HgNa2GeS4 (I-42m) by r²SCAN -> electron density-of-states effective mass 0.25 m_e, m*_DOS,h 3.67 m_e, minimum energy separation to the next conduction band for states near the CBM 1.89 eV, m*e along the lightest axis 0.22 m_e, electron effective mass in the heaviest direction 0.34 m_e, absolute CBM offset between spin channels 0.00 eV